Simulation summary

Sr2Cu2In (C2/c) | r²SCAN | small-sphere absorption in water over the 400–700 nm range 33 μm²/μm³ | small-sphere absorption in water over the 700–1350 nm range 5.0 μm²/μm³
CsNa2TcO4 (I-42m) | r²SCAN | θ_CW -15 K
Tl2Hg2UI6 (C2/m) | r²SCAN+rVV10 shifted to the HSE06 gap | calculated absorption edge offset above E_g 0.23 eV | direct optical absorption onset E_onset at 10 μm⁻¹ 2.33 eV | 589 nm absorption coefficient due to k-conserving transitions 0.63 per μm | maximum theoretical PV efficiency for a 0.5-micrometer-thick absorber (direct absorption only) 19.8 %
Gd3Ag3GeSi2 (P-62m) | r²SCAN | electron occupation of the 5d subshell per gadolinium atom 2.2 | normalized first moment of the occupied Gd 5d projected density of states about E_F -2.51 eV | electron occupation of the 4f subshell per gadolinium atom 7.0 | normalized first moment of the occupied Gd 4f projected density of states about E_F -5.33 eV | electron occupation of the 4d subshell per silver atom 9.7 | normalized first moment of the occupied Ag 4d projected density of states about E_F -5.15 eV
AcH2I (P-3m1) | r²SCAN+rVV10 shifted to the HSE06 gap | direct optical absorption onset E_onset at 1 μm⁻¹ 4.08 eV | calculated absorption edge offset above E_g 0.57 eV | direct optical absorption onset E_onset at 10 μm⁻¹ 4.26 eV | 589 nm absorption coefficient due to k-conserving transitions 0.00 per μm | maximum theoretical PV efficiency for a 0.5-micrometer-thick absorber (direct absorption only) 0.0 %
FrCm(SO4)2 (P-3) | r²SCAN | splitting between the top valence band and the next same-spin band 0.06 eV
TiTa2Al2 (P4/mbm) | SevenNet-l3i5 (machine-learned potential) | E_f -0.17 eV per atom
amorphous B0.8La0.2O1.5 gate dielectric on GaN | r²SCAN with hybrid band edges (remark: a learned potential made the glass) | valence band offset (hole barrier) 1.448 eV
Ca4AuSn3 (P4/mmm), (110) facet, outermost layer Ca4AuSn3, subsurface Ca4AuSn3 | r²SCAN | Δz of surface Au (positive away from the slab center) -0.21 angstrom | Δz of surface Sn (positive away from the slab center) -0.12 angstrom | Δz of surface Ca (positive away from the slab center) 0.14 angstrom
GeSeS (P21/c), V(S) center | r²SCAN+rVV10 with HSE06 band edges | 300 K emission peak width (FWHM) for capture of a VBM hole by the -1 charge state 0.38 eV
Mn2CrVTe6 (R3) | r²SCAN+rVV10 | Cr local moment 3.27 Bohr magnetons | V local moment 2.25 Bohr magnetons
BaNi2Ge2 (I4/mmm) | r²SCAN | Ba 5d partial density of states at the Fermi level per eV per Ba atom 0.32 | Ni 3d partial density of states at the Fermi level per eV per Ni atom 0.55 | Ge 4s partial density of states at the Fermi level per eV per Ge atom 0.044 | Ge 4p partial density of states at the Fermi level per eV per Ge atom 0.45
FeCo4 (R-3m) | r²SCAN | unscreened free-carrier plasma energy ħω_p 7.49 eV | energy of the lowest-lying plasmon 15.51 eV | −ε′/ε″ (633 nm) 0.15 | solar absorptance α_s (opaque) 31 % | VLT (10 nm film) 28 % | hyperbolic bandwidth 0.00 eV
MgHgSe2 (Pmn21) | r²SCAN+rVV10 | electron mass parallel to the a-axis 0.10 mₑ | electron effective mass along b 0.14 mₑ | electron effective mass along c 0.16 mₑ
TiCo2Pd (P4/mmm) | r²SCAN | spontaneous magnetization 0.41 T | P(E_F) -86 %
W(110)/monolayer MoSSe (S side down) | r²SCAN+rVV10 with HSE06 band edges (remark: the sheet didn't stay whole; this method failed a lab check: a barrier's change between two contacts, against spectra) | n-type barrier height 0.818 eV | p-type barrier height 1.13 eV
4H-SiC (P63mc), temperature: 300 | r²SCAN | c-axis lattice thermal conductivity at 300 K from the Boltzmann transport equation with r2SCAN 334.25 W/mK; vs expt.: thermal conductivity = 345 W/(m K) (4H, single crystal, along c, 300 K, semi-insulating)
ScSn2TaO6 (Amm2) | HSE06 | calculated smallest direct gap 3.466 eV
amorphous Ge24Se63S7Te6 | r²SCAN (remark: a learned potential made the glass) | total dielectric constant (electronic + ionic) 8.925
Pt2NiZn (Cmmm) | PBEsol | lowest optical phonon frequency at Γ (imaginary shown as negative) 41.92 cm-1 | electron-phonon coupling parameter 0.262 | mean free path of electrons at 300 K 8.020 nm
AlTa7N8 (Fm-3m) | r²SCAN | real part of the dielectric constant at a wavelength of 633 nm -25 | imaginary part of the dielectric function at 633 nm 13
RbInO2 (R3m) | r²SCAN | crystallographic density D_x 6.162 g/cm^3 | ⟨d_NN⟩ 2.380 angstrom | lattice parameter a 3.336 angstrom | unit-cell parameter c 19.48 angstrom | average Rb-site bond length (6 nearest neighbors) 2.858 angstrom
Rb3PaNp2Se6 (C2/m) | r²SCAN+rVV10 | volume 31.6 Å^3/atom
RbKSnS3 (P-1) | r²SCAN+rVV10 | electron occupation of the 5p subshell per tin atom 2.0 | electron occupation of the 3p subshell per sulfur atom 4.9 | occupied S 3p band centre relative to the VBM -1.20 eV